First-principles data

Within PBE0, polar orthorhombic HfO2 [Pca21] is found to have a unit cell volume (Z = 4) of 133.7 Å³ and a volume per atom of 11.14 Å³.

orthorhombic CsRb2I3 [Immm] was studied in HSEsol, where its cell volume V (Z = 2) equals 616.0 Å³ and its volume per atom equals 51.33 Å³.

Within LDA, tetragonal WMoO6 [P4mm] is found to have a volume of the unit cell of 109.0 Å³, a number of atoms in the cell of 8 and a volume per atom of 13.62 Å³.

Within PBE, rhombohedral Li7Sn [R-3m] is found to have a unit-cell volume (hexagonal axes) of 900.0 Å³, a number of formula units Z of 6 and a volume per atom of 18.75 Å³.

triclinic Ni2Pt3 [P-1] was studied in r2SCAN, where its unit cell volume (Z = 2) equals 137.0 Å³ and its volume per atom equals 13.70 Å³.

triclinic AgAuBr2Cl2 [P-1] was studied in r²SCAN+D3(BJ)-ATM+SOC, where its unit cell volume equals 316.4 Å³, its number of atoms in the cell equals 12 and its volume per atom equals 26.37 Å³.

Within r2SCAN, tetragonal TlCu2Se2 [I4/mmm] is found to have a cell volume (10 atoms) of 212.8 Å³.

Within r2SCAN, rhombohedral NaZnSeH [R-3m] is found to have a unit cell volume (hexagonal axes) of 437.5 Å³ and a number of atoms in the cell of 24.

Within GFN1-xTB (tight binding), orthorhombic In4AlP4Sb [Imm2] is found to have a cell volume of 528.8 Å³, a number of formula units Z of 2 and a volume per atom of 26.44 Å³.

tetragonal Mg2AgAlS4 [I-42m] was studied in r2SCAN, where its cell volume V (16 atoms) equals 351.4 Å³.

monoclinic Cu3Ga2 [C2/m] was studied in r2SCAN, where its unit cell volume equals 128.0 Å³, its number of formula units Z equals 2 and its volume per atom equals 12.80 Å³.

Ca5BiPO2 [Cm] was studied in r2SCAN, where its volume of the conventional unit cell equals 417.7 Å³ and its number of formula units Z equals 2.